{"formula": "C21H15FO", "sg": "#5", "xc": "r2SCAN+rVV10", "C 2p orbital occupancy per atom": 2.8, "band center ε_2p − E_VBM of occupied C states [eV]": -5.00, "H 1s orbital occupancy per atom": 0.7, "band center ε_1s − E_VBM of occupied H states [eV]": -6.12, "O 2p orbital occupancy per atom": 4.7, "band center ε_2p − E_VBM of occupied O states [eV]": -4.74}
{"formula": "PbSn5Cl12", "sg": "#12", "xc": "r2SCAN+rVV10", "atomic volume [Å3/atom]": 29.4}
{"formula": "CaSiP2 (101) surface", "sg": "#122", "case": "terminated by half a layer of P over Ca, from the bulk band edges", "xc": "HSE06", "surface ionization potential [eV]": 4.47}
{"formula": "lithium gallium sulfide", "sg": "#115", "xc": "PBEsol+SOC", "effective mass of electrons [m_0]": 0.24}
{"formula": "K2CrCl5·H2O", "sg": "Pnma", "xc": "HSE06", "calculated smallest direct band-gap energy E_g,dir [eV]": 4.30}
{"formula": "Pd4Au3Ge", "sg": "#139", "xc": "r2SCAN", "L* (CIELAB colour)": 81, "redness (a*)": 0.00, "yellowness (b*)": 5, "C*_ab": 5}
{"formula": "CdBeS2", "sg": "#115", "xc": "r2SCAN shifted to the HSE06 gap", "ordinary refractive index at 589 nm": 2.35, "c-axis refractive index at 589 nm": 2.45}
{"formula": "BaAu5Zn", "sg": "I-4m2", "xc": "PBEsol", "atomic volume [Å3/atom]": 20.1}
{"formula": "YSbSe3", "sg": "P21/m", "xc": "r2SCAN+rVV10", "effective mass of electrons [m_0]": 0.57}
{"formula": "Y3GaS6 (110) surface", "sg": "#36", "case": "terminated by S over Y, S and S", "xc": "r2SCAN", "E_SS − E_V (filled surface states) [eV]": 0.88, "mean in-plane tensile surface stress [N/m]": 0.4}
{"formula": "La2Pt2Te", "sg": "#139", "xc": "r2SCAN+rVV10", "calculated energy band gap [eV]": 0.00}
{"formula": "Zr12ZnIn3", "sg": "#123", "xc": "r2SCAN", "mean interband ε″ (800–2500 nm)": 50}